OFR2 run on Li2SnGeS4 (I-42m) finished: unit cell volume = 315.9 Å³, number of formula units Z = 2